Ni2Pt3 (C2/m), double counting: fixed, bands: pbesol, kelvin: 600 by PBEsol+DMFT at 600 K with a fixed double counting => share of the density of states projected onto magnetic ions at the poorer gap edge in dynamical mean-field theory (0 if there is no gap or a wide band sets it) 0.00 %, electronic heat capacity coefficient by DMFT 33.5 mJ/(mol K²)
tetragonal SrNiPdGe2 (I-4m2) by r²SCAN => E_above_hull 33 meV per atom, E_coh per atom 4.26 eV atom⁻¹, DOS at the Fermi level 0.59 per eV per atom, band-structure Sommerfeld coefficient γ_band 6.95 mJ/(mol K²), crystal density 7.00 g/cm^3